First-principles data

beta-tantalum heminitride (11-21) | r²SCAN (remark: on (11−21), with the saddle 0.53 eV below the gas) | r²SCAN barrier height E_b for dissociative chemisorption of gaseous H2 0 eV
MgZn2O3 (010) [Cc] | r²SCAN (remark: on (010), nearest to O and Zn) | r²SCAN barrier height E_b for dissociative chemisorption of gaseous H2 0.04 eV | dissociation barrier of adsorbed H2 (r2SCAN) 0.26 eV | DFT-r2SCAN transition-state energy for bond cleavage in H2 0.04 eV
Sc4N (24-1) [C2/c] | the study of a molecule's splitting in DFT (r2SCAN, on a path from the gas that only a learned potential relaxed) (remark: on (24−1)) | r²SCAN barrier height E_b for dissociative chemisorption of gaseous H2 0 eV